DFT results

[DFT-r2SCAN] CrFe₄Al₃ (P4/mmm): bulk modulus = 140 GPa
[DFT-r2SCAN] Ti4AuAlN2 (P-6m2): bulk modulus = 177 GPa
[DFT-r2SCAN] Pd₂₁Ge₈ (I4₁/a): bulk modulus = 169 GPa
[DFT-r2SCAN] Y₂Ni₃IrGe₄ (P4̄m2): bulk modulus = 139 GPa